DFT results

Calculations on rhombohedral CdK4P2 [R-3m] with PBE yield a density of 2.13 g/cm³, an energy above competing phases of -81 meV/atom and a cohesive energy of 1.97 eV/atom.
Calculations on monoclinic Hf3S3SeTe4Zr [Cm] with PBE+D3(BJ) yield a density of states within about 0.4 eV of the Fermi level of 0.209 states/eV per atom and an energy of mixing from Hf3ZrSe4Te4 and Hf3ZrS4Te4 in the Cm structure of -0.902 meV/atom.
Calculations on Cs3Sn2Sb2Br [I4cm] with r²SCAN+rVV10 (remark: with a line 85% as strong at 146 cm⁻¹) yield a frequency of the strongest Raman line of 112 cm⁻¹.
With PW91, we obtain for Al [Fm-3m] a density of states within about 0.2 eV of the Fermi level of 0.390 states/eV per atom and a mean Fermi velocity of 15.03 10⁵ m/s.